DFT results

| formula | space group | method | remark | result |
|---|---|---|---|---|
| Ag2BeGeO4 | I-4 | r²SCAN + SOC | The undoped crystal's own electrons and holes change the coefficient by 10 μV/K or more up to 10¹⁹ per cm³ at 900 K, and the second set's often at heavier doping and lower temperature too. Those values, of which some even have their sign reversed, hang on the gap, and on giving electrons and holes the same relaxation time. r2SCAN usually makes a gap too narrow. HSE06 gives these bands a gap of 2.16 eV | intrinsic carrier conc. (T = 600 K) 1.2e+16 cm^-3; intrinsic carrier conc. (T = 900 K) 5.8e+17 cm^-3 |
| BiRe2O6 | C2/c | HSE06 + SOC | - | intrinsic carrier conc. (T = 300 K) 1.6e+21 cm^-3; intrinsic carrier conc. (T = 600 K) 1.6e+21 cm^-3; intrinsic carrier conc. (T = 900 K) 1.7e+21 cm^-3 |
| Ag<sub>2</sub>SiTe<sub>2</sub>Se | #36 | HSE06 + SOC | - | intrinsic carrier conc. (T = 600 K) 1e+15 cm^-3; intrinsic carrier conc. (T = 900 K) 7.8e+16 cm^-3 |
| NbO<sub>2</sub>I | #62 | r²SCAN + SOC | The undoped crystal's own electrons and holes change the coefficient by 10 μV/K or more up to 10¹⁸ per cm³ at 900 K, and the second set's often at heavier doping and lower temperature too. Those values hang on the gap, and on giving electrons and holes the same relaxation time. r2SCAN usually makes a gap too narrow. HSE06 gives these bands a gap of 1.67 eV | intrinsic carrier conc. (T = 600 K) 3.2e+15 cm^-3; intrinsic carrier conc. (T = 900 K) 2.6e+17 cm^-3 |
| Cu<sub>2</sub>HgSnSe<sub>2</sub>S<sub>2</sub> | #5 | r²SCAN + SOC | The undoped crystal's own electrons and holes change the coefficient by 10 μV/K or more up to 10¹⁹ per cm³ at 300 K, up to 10²⁰ at 600 K and up to 10²⁰ at 900 K, and the second set's often at heavier doping and lower temperature too. Those values, of which some even have their sign reversed, hang on the gap, and on giving electrons and holes the same relaxation time. r2SCAN can close a real gap. HSE06 gives these bands a gap of 0.49 eV | intrinsic carrier conc. (T = 300 K) 2.6e+18 cm^-3; intrinsic carrier conc. (T = 600 K) 1e+19 cm^-3; intrinsic carrier conc. (T = 900 K) 2.7e+19 cm^-3 |
| SnO | #29 | r²SCAN + SOC | - | intrinsic carrier conc. (T = 900 K) 1.3e+15 cm^-3 |
| rock-salt CdS | Fm-3m | HSE06 + SOC | - | intrinsic carrier conc. (T = 900 K) 1.2e+17 cm^-3 |
| Zn<sub>2</sub>SnGeAs<sub>4</sub> | #82 | HSE06 + SOC | - | intrinsic carrier conc. (T = 600 K) 2.2e+15 cm^-3; intrinsic carrier conc. (T = 900 K) 7.5e+16 cm^-3 |